DFT results

- MoW3S7Te in P3m1, no. 156: rVV10 unit cell volume (12 atoms) 233.5 Å³, volume per atom 19.46 Å³
- TlInH2S2 in P-1, no. 2: MACE-MPA-0+D3(BJ) (machine-learned potential) (remark: doubtful: it relaxed to a cell whose proportions differ from the given one's by over 8%) conventional cell volume 302.0 Å³, number of formula units Z 2